RPA@PBEsol run on HfFeNi4 (R3m) (remark: doubtful: it includes the strain energy of another functional's geometry) finished: ΔE_mix vs. F-43m HfFe5 and F-43m HfNi5 = 7.834 meV atom⁻¹